C₃Nb₃Ta₂Te₄ in P3m1, trigonal was studied in PBE, where its density equals 8.19 g/cm³, its energy above competing phases equals 40 meV/atom, its cohesive energy equals 6.37 eV/atom and its states at Fermi level equals 0.23 per eV per atom.

Cl₂HgLi₂O in Cmc2₁, orthorhombic was studied in r²SCAN+rVV10, where its density equals 4.46 g/cm³, its energy above competing phases equals -10 meV/atom and its cohesive energy equals 3.15 eV/atom.

ZrCrB4 in Cmmm was studied in r2SCAN, where its density equals 5.70 g/cm³, its cohesive energy equals 6.38 eV/atom and its states at Fermi level equals 0.218 per eV per atom.

Within r2SCAN, hcp HTc is found to have a density of 10.31 g/cm³, an energy above competing phases of -6 meV/atom, a cohesive energy of 4.37 eV/atom and a states at Fermi level of 0.33 per eV per atom.

Within r2SCAN, ordered K₀.₅Na₀.₅Cl in Imma, orthorhombic is found to have a density of 2.05 g/cm³, an energy above competing phases of 39 meV/atom and a cohesive energy of 3.26 eV/atom. Measurements on K0.5Na0.5Cl (alloy, Fm-3m) find a density of 2.0538 g/cm³ (X-ray density from lattice constant).

Within r2SCAN, molybdenum dihydride (MoH₂) in Fm3̄m, cubic is found to have a density of 7.67 g/cm³, an energy above competing phases of 75 meV/atom, a cohesive energy of 3.36 eV/atom and a states at Fermi level of 0.38 per eV per atom.

Within r2SCAN, LuNi₂Si₂ in I4/mmm, tetragonal is found to have a density of 8.12 g/cm³, an energy above competing phases of -68 meV/atom, a cohesive energy of 5.44 eV/atom and a states at Fermi level of 0.59 per eV per atom.

Na₂PdS₂ in Cmc2₁, orthorhombic was studied in r2SCAN, where its density equals 3.61 g/cm³ and its cohesive energy equals 3.43 eV/atom.

Br₂OSi₂ in C2/m, monoclinic was studied in r²SCAN+D4, where its density equals 2.87 g/cm³ and its energy above competing phases equals 166 meV/atom.

Within PBEsol, Al₄AsN₃ in P4̄3m, cubic is found to have a density of 3.583 g/cm³, a mean distance to the nearest neighbour of 2.010 Å, a lattice constant a of 4.706 Å, a mean distance from As to its 4 nearest neighbours of 2.261 Å and a mean distance from N to its 4 nearest neighbours of 1.975 Å.

I₅Lu₇Te₈ in Cm, monoclinic was studied in r²SCAN+D4, where its density equals 6.63 g/cm³ and its energy above competing phases equals 19 meV/atom.

Within r2SCAN, FHgLiSr₄Tl in P4/nmm, tetragonal (ISPIN = 1) is found to have a density of 5.01 g/cm³, a cohesive energy of 2.59 eV/atom and a states at Fermi level of 0.65 per eV per atom.

potassium cyanamide (K₂CN₂) in C2/m, monoclinic was studied in r²SCAN+rVV10, where its density equals 2.24 g/cm³, its energy above competing phases equals -167 meV/atom and its cohesive energy equals 4.46 eV/atom.

Ba₂O₉Ra₂Ta₂ in P6₃/mmc, hexagonal was studied in r2SCAN, where its density equals 7.58 g/cm³ and its cohesive energy equals 6.41 eV/atom.

Cd₂InKTe₄ in I4̄2m, tetragonal was studied in PBE, where its density equals 4.56 g/cm³, its energy above competing phases equals 80 meV/atom and its cohesive energy equals 2.30 eV/atom.

Within r2SCAN, BBe₆C₂Ni in I4/mmm, tetragonal (ISPIN = 1) is found to have a density of 3.42 g/cm³, a cohesive energy of 4.99 eV/atom and a states at Fermi level of 0.18 per eV per atom.

BiGdMn₂O₆ in Pmc2₁, orthorhombic was studied in r2SCAN, where its density equals 8.03 g/cm³, its energy above competing phases equals 51 meV/atom and its cohesive energy equals 5.30 eV/atom.

Al₂CaSe₄ in I422, tetragonal was studied in r²SCAN+rVV10, where its density equals 3.91 g/cm³, its energy above competing phases equals 29 meV/atom and its cohesive energy equals 4.30 eV/atom.

F₆GdK₃ in P2₁/c, monoclinic was studied in r²SCAN+rVV10, where its density equals 3.50 g/cm³, its energy above competing phases equals 48 meV/atom and its cohesive energy equals 4.79 eV/atom.

GaPS₂Zn₂ in Imm2, orthorhombic was studied in r²SCAN+rVV10, where its density equals 4.16 g/cm³, its energy above competing phases equals 42 meV/atom and its cohesive energy equals 3.46 eV/atom.

Within PBE, cesium iodide (CsI) in Amm2, orthorhombic is found to have a density of 0.92 g/cm³, an energy above competing phases of 151 meV/atom and a cohesive energy of 2.44 eV/atom. When CsI (Pm-3m) is measured, the density is 4.51 g/cm³ (298 K, unactivated) and the cohesive energy is 534 kJ/mol (heats of formation).

F₁₁Fe₂K₇ in Cmmm, orthorhombic was studied in r²SCAN+U, where its density equals 2.82 g/cm³ and its energy above competing phases equals 57 meV/atom.

magnesium superoxide (Mg(O₂)₂) in I4/mmm, tetragonal was studied in r²SCAN+rVV10, where its density equals 2.95 g/cm³, its energy above competing phases equals 317 meV/atom, its cohesive energy equals 3.58 eV/atom and its states at Fermi level equals 0.20 per eV per atom.

Al₃Cu₁₀Hf₃ in Pm3̄m, cubic was studied in r2SCAN, where its density equals 9.31 g/cm³, its cohesive energy equals 4.50 eV/atom and its states at Fermi level equals 0.469 per eV per atom.

Within PBEsol, cadmium chloride (CdCl₂) in Pnnm, orthorhombic is found to have a density of 4.157 g/cm³, a mean distance to the nearest neighbour of 2.597 Å, a lattice constant a of 5.975 Å, a lattice constant b of 6.321 Å, a lattice constant c of 3.878 Å and a mean distance from the Cd site to its 6 nearest neighbours of 2.624 Å. Measurements on CdCl2 (C19, R-3m) find a density of 4.047 g/cm³.

Co₃Se₄Ta in P4̄3m, cubic was studied in r²SCANh, where its density equals 6.15 g/cm³.

vaterite-type thulium borate in C2/c, monoclinic was studied in r2SCAN, where its density equals 7.26 g/cm³ and its energy above competing phases equals -56 meV/atom.

Within r2SCAN, Cs2Hg2InPb in C2/m is found to have a density of 7.64 g/cm³, a cohesive energy of 1.44 eV/atom and a states at Fermi level of 0.62 per eV per atom.

LaPdAsO in P4/nmm was studied in PBE, where its density equals 7.37 g/cm³, its cohesive energy equals 5.40 eV/atom and its states at Fermi level equals 0.40 per eV per atom.

Within r2SCAN, GaRuU in P6̄2m, hexagonal (ISPIN = 1) is found to have a density of 12.62 g/cm³, a cohesive energy of 5.19 eV/atom and a states at Fermi level of 1.235 per eV per atom.

CoO₃Tc in P1, triclinic was studied in r2SCAN, where its density equals 6.44 g/cm³, its energy above competing phases equals 43 meV/atom and its cohesive energy equals 5.34 eV/atom.

Within r2SCAN, BiO₄Pa in P4/mmm, tetragonal is found to have a density of 10.21 g/cm³ and a cohesive energy of 6.16 eV/atom.